Computed values

When AlHfNbO6 (space group P21/c) is calculated with r2SCAN, the magnetic moment per atom is 0.00 μB per atom.